{"compound": "EuAg2SiS4", "space_group": "I222", "system": "151Eu Mössbauer spectrum", "method": "r2SCAN", "chemical isomer shift of europium with respect to EuF3 [mm/s]": -14.3, "Mössbauer quadrupole coupling of europium [mm/s]": -10.91, "electric field gradient V_zz at Eu [×10²¹ V/m²]": -8.68, "EFG asymmetry (Eu)": 0.07}